Calculated properties

Ag5Au4Sn [P-1] by r2SCAN, with independent particles -> imaginary refractive index k of the film at 193 nm 1.35, film RI at 193 nm 1.30
NiV2O6 [P-1] by r2SCAN+U with the gap of HSE06, with independent particles -> imaginary refractive index k of the film at 193 nm 1.41, film RI at 193 nm 2.33